| Compound | Space group | Method | Result |
|---|---|---|---|
| Bi2 O4 Zn1 | P4/ncc, #130 | DFT-r2SCAN | volume of the conventional unit cell 437.9 Å³; number of formula units Z 4 |
| Mo1 Nb1 S1 Se3 | P3m1, #156 | PBE+D3(BJ) | volume of the conventional unit cell 118.7 Å³; number of formula units Z 1 |
| zincblende SnC | F-43m, #216 | DFT-PBEsol | volume of the conventional unit cell (8 atoms) 127.1 Å³; volume per atom 15.88 Å³ |
| L12 Pt3In | Pm-3m | DFT-PBE | volume of the conventional unit cell (4 atoms) 66.27 Å³; volume per atom 16.57 Å³ |
| Nb2 O9 Rb3 Ta1 | Cm, #8 | DFT-r2SCAN | volume of the conventional unit cell (30 atoms) 411.9 Å³; volume per atom 13.73 Å³ |
| Ba5Mg6 | P-6m2 | SCAN+rVV10 | volume of the conventional unit cell 434.1 Å³; number of formula units Z 1 |
| Ca2 Th3 | P-3m1, #164 | r2SCAN+rVV10 | volume of the conventional unit cell (5 atoms) 173.4 Å³ |
| Pb2HfTiO6 | P4/mmm | DFT (LDA) | volume of the conventional unit cell (10 atoms) 127.1 Å³ |